Computed values

Compound, Case, Method, E_bind (energy cost of separating the pair) for Cd_Ga¹⁻ + H_i¹⁺ ⇌ (Cd_Ga-H_i)⁰ [eV]
gallium nitride, Cd_Ga-H_i pair, HSE06 hybrid DFT, 1.17